Simulation summary

| compound | theory | remark | result |
|---|---|---|---|
| Hf3In on amorphous ZrO2 | r2SCAN | a learned potential made the glass | work function of the separated electrode 3.590 eV; work of separation with slabs frozen at the interface geometry 3.339 J/m² |
| La on amorphous ZrO2 | r2SCAN | a learned potential made the glass | work function of the separated electrode 2.820 eV |